Simulation summary

We ran PBEsol on cubic beryllium zinc selenide (Be3ZnSe4) (P-43m, No. 215) (under an applied pressure of 4 GPa) and found that its static dielectric constant is 8.